DFT results

[DFT (r2SCAN)] Na3In3IrO8 [R-3m]: electron effective mass m* = 1.80 m₀